{"compound": "BrMnSbSe₂", "space_group": "Pnma, no. 62", "method": "DFT (LDA)", "remark": "not the ground state", "magnetic moment [μB/formula unit]": 5.0}
{"compound": "O₄Rb₄Rh", "space_group": "C2/m, no. 12", "method": "DFT-PBEsol", "remark": "another spin order may be lower", "magnetic moment [μB/formula unit]": 3.00}
{"compound": "InLuNi₂", "space_group": "Fm3̄m, no. 225", "method": "DFT-r2SCAN", "magnetic moment [μB/formula unit]": 0.00}
{"compound": "BaBiMnSb", "space_group": "I4/mmm, no. 139", "method": "DFT-HSE06", "magnetic moment [μB/formula unit]": 0.00}
{"compound": "MgMn₃O₇", "space_group": "R3̄, no. 148", "method": "r²SCAN+U", "magnetic moment [μB/formula unit]": 9.00}
{"compound": "Na₂O₄Te", "space_group": "Pbam, no. 55", "method": "DFT-r2SCAN", "magnetic moment [μB/formula unit]": 0.00}
{"compound": "Br₄CaPb", "space_group": "Fdd2, no. 43", "method": "optB86b-vdW", "magnetic moment [μB/formula unit]": 0.00}
{"compound": "ReW₉", "space_group": "P1̄, no. 2", "method": "DFT-r2SCAN", "magnetic moment [μB/formula unit]": 0.00}
{"compound": "N₂Np", "space_group": "Fm3̄m, no. 225", "method": "DFT-r2SCAN", "magnetic moment [μB/formula unit]": 1.00}
{"compound": "PSSc₂", "space_group": "R3̄m, no. 166", "method": "DFT-r2SCAN", "magnetic moment [μB/formula unit]": 0.00}
{"compound": "Ag₈F₂₈Ga₄IrMg₃", "space_group": "Pm, no. 6", "method": "DFT-r2SCAN", "magnetic moment [μB/formula unit]": 0.00}
{"compound": "VCd3", "space_group": "Pm-3m", "method": "AM05", "remark": "not the ground state", "magnetic moment [μB/formula unit]": 2.50}
{"compound": "Ba₂Fe₃O₉Sr", "space_group": "P3̄m1, no. 164", "method": "HISS", "remark": "another spin order may be lower", "magnetic moment [μB/formula unit]": 12.0}
{"compound": "corundum-type Cr₂O₃", "method": "optB88-vdW", "magnetic moment [μB/formula unit]": 0.00}
{"compound": "yttrium francisite (ClCu₃O₈Se₂Y)", "method": "DFT-r2SCAN", "magnetic moment [μB/formula unit]": 3.0}
{"compound": "B₂C₄Mn₂₃", "space_group": "Imm2, no. 44", "method": "DFT-r2SCAN", "remark": "the magnetic order is undecided", "magnetic moment [μB/formula unit]": 0.45}
{"compound": "H₂MoNb", "space_group": "P6̄m2, no. 187", "method": "DFT-r2SCAN", "magnetic moment [μB/formula unit]": 0.00}
{"compound": "GePtTe", "space_group": "Pca2₁, no. 29", "method": "r²SCAN+rVV10", "magnetic moment [μB/formula unit]": 0.00}
{"compound": "Rb2CoGaS4", "space_group": "C2", "method": "DFT-r2SCAN", "magnetic moment [μB/formula unit]": 0.00}
{"compound": "CaCoMoO₆Sr", "space_group": "I4̄, no. 82", "method": "r²SCAN+rVV10", "remark": "another spin order may be lower", "magnetic moment [μB/formula unit]": 3.0}
{"compound": "C₆La", "space_group": "P6₃/mmc, no. 194", "method": "DFT-r2SCAN", "magnetic moment [μB/formula unit]": 0.00}
{"compound": "BiB4N4", "space_group": "R-3m", "method": "r²SCAN+rVV10", "magnetic moment [μB/formula unit]": 0.00}
{"compound": "N₄O₃S₄", "space_group": "P2₁/c, no. 14", "method": "r²SCAN+rVV10", "magnetic moment [μB/formula unit]": 0.00}
{"compound": "Y3Fe2Zn", "space_group": "P4/mmm", "method": "DFT-PBEsol", "remark": "another spin order may be lower", "magnetic moment [μB/formula unit]": 2.49}
{"compound": "Fe₂GeSi", "space_group": "P2₁, no. 4", "method": "v2-sregTM", "remark": "other calculations of this phase find no net moment", "magnetic moment [μB/formula unit]": 2.02}
{"compound": "GdInO₃", "space_group": "P6₃cm, no. 185", "method": "PBE+U", "magnetic moment [μB/formula unit]": 0.00}
{"compound": "CoPtRhTa", "space_group": "Pmmm, no. 47", "method": "DFT-r2SCAN", "remark": "another spin order may be lower", "magnetic moment [μB/formula unit]": 0.92}
{"compound": "Cl₄K₂Pd", "space_group": "P4/mmm, no. 123", "method": "DFT-r2SCAN", "magnetic moment [μB/formula unit]": 0.00}
{"compound": "CuFPbSe", "space_group": "P4/nmm, no. 129", "method": "r²SCAN+rVV10", "magnetic moment [μB/formula unit]": 0.00}
{"compound": "CoMnNi₆", "space_group": "Amm2, no. 38", "method": "DFT (LDA)", "remark": "another spin order may be lower", "magnetic moment [μB/formula unit]": 7.65}
{"compound": "Ba3Pb5S8", "space_group": "Pmm2", "method": "r²SCAN+rVV10", "magnetic moment [μB/formula unit]": 0.00}
{"compound": "RbTlFe2O4", "space_group": "R-3", "method": "r²SCAN+U", "magnetic moment [μB/formula unit]": 0.00}